1. PbSb₂O₆ [Pmma]: MACE-MPA-0 (machine-learned potential) conventional cell volume (Z = 2) 256.8 Å³
2. Sn5Si4C3 [Cm]: MACE-MPA-0 (machine-learned potential) unit-cell volume (24 atoms) 477.3 Å³
3. PrCuS₂ [P2₁/c]: DFT-r2SCAN volume of the conventional unit cell (16 atoms) 325.0 Å³
4. full-Heusler Ni2HfSn [Fm-3m]: vdW-DF3-opt2 conventional cell volume (Z = 4) 242.2 Å³, volume per atom 15.14 Å³
5. HfTiNi₂Sn₂ [Pmn2₁]: DFT-PBE unit cell volume (12 atoms) 220.5 Å³
6. YSc2In3N6 [Imm2]: PET-OMAD-S (machine-learned potential) volume of the conventional unit cell 596.5 Å³, number of formula units Z 4
7. Au₂AgCu₂In₂ [C2/m]: DFT-r2SCAN unit-cell volume (Z = 2) 240.0 Å³, volume per atom 17.14 Å³
8. CaIn [Pm-3m]: DFT-PBEsol volume of the conventional unit cell 54.83 Å³, number of formula units Z 1
9. corundum-type Ti₂O₃ [R3̄c]: GFN1-xTB (tight binding) conventional cell volume (hexagonal axes, Z = 6) 283.6 Å³
10. P₂SBr₂ [P2/c]: r²SCAN+D4 unit cell volume 326.8 Å³, number of formula units Z 2
11. Al3O [P6322]: DFT-PBEsol volume of the unit cell 107.8 Å³, number of atoms in the cell 8, volume per atom 13.47 Å³
12. Bi2GeTe4 [R-3m]: DFT-r2SCAN volume of the conventional unit cell (hexagonal axes, Z = 3) 707.1 Å³, volume per atom 33.67 Å³
13. LiBr [Pm-3m]: SevenNet-0+D3(BJ) (machine-learned potential) conventional cell volume (2 atoms) 40.41 Å³
14. Ta11NiSi24 [C2]: DFT-r2SCAN cell volume V (Z = 2) 1026 Å³
15. CaFe2O4-type NaTi₂O₄: r²SCAN+U cell volume V 294.6 Å³, number of atoms in the cell 28
16. TlAs4O6I [P6/mmm]: r²SCAN+rVV10 cell volume V 221.2 Å³, number of formula units Z 1